Calculated properties

Fm-3m MgO(100) on Fm-3m HfO2(111) by r2SCAN+rVV10 with HSE06 band edges => valence band discontinuity ΔEv (positive if higher in the film) 0.32 eV, conduction band discontinuity ΔEc (positive if higher in the film) 1.58 eV
sulvanite Cu3VS4 in P-43m, Mo on V's site by r2SCAN with HSE06 band edges (remark: further charges may be stable) => no. of unpaired e⁻ (charge +1) 0.00, no. of unpaired e⁻ (charge 0) 1
Ge–Te glass (21 at.% Ge and 79 at.% Te) by r2SCAN+rVV10 (remark: a learned potential made the glass; this method failed its lab check; its conductivities tend to be low) => thermal conductivity (Allen-Feldman, 100 K) 0.122 W/(m·K), thermal conductivity (Allen-Feldman, 150 K) 0.126 W/(m·K), thermal conductivity (Allen-Feldman, 200 K) 0.128 W/(m·K), thermal conductivity (Allen-Feldman, 250 K) 0.128 W/(m·K), thermal conductivity (Allen-Feldman, 400 K) 0.129 W/(m·K), thermal conductivity (Allen-Feldman, 500 K) 0.129 W/(m·K)
NbVGaC in P63mc by r2SCAN => unscreened Drude ħω_p 4.05 eV, lowest bare plasma energy over all polarisations 2.78 eV, lowest plasmon energy 18.09 eV, percentage of solar radiation absorbed by an opaque slab 47 %, visible light transmittance of a 10 nm film 21 %, width of the hyperbolic region 0.00 eV